DFT results

HSE06 run on K2Ca2SbBi [P4mm], neutral Sb-on-Bi antisite, 24-atom cell finished: theoretical largest energy gap near the Fermi level = 1.822 eV, theoretical ε(lowest unoccupied) − ε(highest occupied) = 1.822 eV
r²SCAN run on RuGaF6 [R-3, #148] finished: theoretical largest energy gap near the Fermi level = 0.942 eV, theoretical ε(lowest unoccupied) − ε(highest occupied) = 0.887 eV
HSE06 run on Mg2GeSiO6 [P2_1/c, #14] finished: theoretical largest energy gap near the Fermi level = 6.173 eV, theoretical ε(lowest unoccupied) − ε(highest occupied) = 6.173 eV
M06-2X run on chalcopyrite MgSiP2, Fe_Si defect, 1 in 10 finished: theoretical largest energy gap near the Fermi level = 3.982 eV, theoretical ε(lowest unoccupied) − ε(highest occupied) = 3.982 eV; vs measured: undoped MgSiP2 (chalcopyrite, I-42d): band gap 2.03 eV